Simulation summary

Task: estimate the r2SCAN result for Ga1 Mg1 Rh1 (I4mm, #107).
Answer: unscreened plasma energy of free electrons 4.80 eV, least unscreened plasma energy over polarisations 4.70 eV, lowest plasmon 16.99 eV, sunlight absorbed by an opaque piece 48 %, daylight through a 10 nm film 33 % and width of hyperbolic range 0.00 eV